Computed values

formula & space group & functional & result \\
\hline
monoclinic NiCo3F12 & C2/c & r²SCAN+U & maximum altermagnetic splitting ΔE_max 0.18 eV; avg. altermagnetic splitting ΔE_avg 0.020 eV; energy of the lowest non-altermagnetic order relative to the lowest altermagnetic order 10.6 meV per magnetic atom \\
calcite-type cobalt carbonate & - & DFT-r2SCAN & maximum altermagnetic splitting ΔE_max 0.13 eV; energy of the lowest non-altermagnetic order relative to the lowest altermagnetic order 4.5 meV per magnetic atom \\